Computed values

PBEsol+DMFT predicts that orthorhombic Hf2VSi2Ge (space group No. 65) has an electronic heat capacity coefficient γ of 11.352 mJ/(mol K²).
r2SCAN gives monoclinic LaTh5S6 (space group No. 12) an energy above hull of 7 meV/atom, a cohesive energy of 6.38 eV/atom, a states at Fermi level of 0.57 per eV per atom, an unenhanced Sommerfeld coefficient of 16.2 mJ/(mol K²), a density of 8.70 g/cm³ and a formation energy with spin-orbit coupling of -2.086 eV/atom.